Calculations on ScMn2P2 (I4/mmm) with BLYP yield a cell volume (Z = 2) of 140.7 Å³ and a volume per atom of 14.07 Å³.
With PET-OMat-S (machine-learned potential), we obtain for Cs2LaBiTe4 (P2/m) a unit cell volume (Z = 1) of 346.2 Å³.
Calculations on AgCu (P21/m) with PBEsol yield a volume of the unit cell (8 atoms) of 112.6 Å³.
With PBEsol, we obtain for tetragonal NbZr2VO8 (I-4, no. 82) a unit cell volume of 256.6 Å³, a number of atoms in the cell of 24 and a volume per atom of 10.69 Å³.
Calculations on TaB3 (R-3m) with PET-OMat-S (machine-learned potential) yield a volume of the unit cell (hexagonal axes) of 215.7 Å³ and a number of atoms in the cell of 24.
Calculations on orthorhombic Lu2LaO4 (Cmcm, no. 63) with SevenNet-0 (machine-learned potential) yield a volume of the conventional unit cell (Z = 4) of 398.7 Å³.
Calculations on AuAlNCl (R3m) with vdW-DF-cx yield a unit cell volume (hexagonal axes) of 230.7 Å³ and a number of formula units Z of 3.
With HSE06, we obtain for tetragonal LuP2O4Cl (P4/mmm, no. 123) a cell volume (8 atoms) of 100.1 Å³.
With r2SCAN, we obtain for CuVS3 (Pmn21) a unit-cell volume (Z = 2) of 216.3 Å³.
With rev-vdW-DF2, we obtain for monoclinic La2Y2PSbBi2 (P2/m, no. 10) a volume of the conventional unit cell of 250.8 Å³, a number of formula units Z of 1 and a volume per atom of 31.35 Å³.
Calculations on tetragonal AlAuPd2 (P4/mmm, no. 123) with r2SCAN yield a unit cell volume (4 atoms) of 60.59 Å³.
With PET-OMAD-S (machine-learned potential), we obtain for hexagonal Al3Ga2CuY3 (P-62m, no. 189) a conventional cell volume (Z = 1) of 173.4 Å³.
With PET-MAD-S 1.6 (machine-learned potential), we obtain for monoclinic Lu2OS2 (P21/c, no. 14) a unit-cell volume of 362.4 Å³ and a number of atoms in the cell of 20.
With r2SCAN, we obtain for tetragonal SnCrRh2 (I4/mmm, no. 139) a cell volume V of 121.1 Å³ and a number of atoms in the cell of 8.
Calculations on rhombohedral Ti4C3N (R-3m, no. 166) with PBEsol yield a volume of the conventional unit cell (hexagonal axes) of 233.9 Å³ and a number of atoms in the cell of 24.
Calculations on cubic AlMnCrMo (F-43m, no. 216) with LDA yield a cell volume of 198.7 Å³ and a number of atoms in the cell of 16.